DFT results

scheelite NbLuO4, O-site vacancy
functional: r²SCAN with HSE06 band edges
remark: further charges may be stable
(2+/+) charge transition level above the VBM: 3.31 eV
(2+/+) charge transition level below the CBM: 2.04 eV
(+/0) charge transition level above the VBM: 4.01 eV
(+/0) charge transition level below the CBM: 1.34 eV

ordered In0.5Al0.5As (R3m), Mg substituting for In
functional: r²SCAN+rVV10 with HSE06 band edges
(0/−) charge transition level above the VBM: 0.04 eV
(0/−) charge transition level below the CBM: 1.34 eV

β-CaB4O7, Si substituting for B, 4b position, fractional coordinates 0.12, 0.67, 0.49
functional: HSE
(+/−) charge transition level above the VBM: 6.01 eV
(+/−) charge transition level below the CBM: 2.58 eV
(−/3−) charge transition level above the VBM: 7.15 eV
(−/3−) charge transition level below the CBM: 1.44 eV

molybdenite (MoS2) (P63/mmc), S-site vacancy
functional: r²SCAN
(0/−) charge transition level above the VBM: 0.63 eV
(−/2−) charge transition level above the VBM: 1.20 eV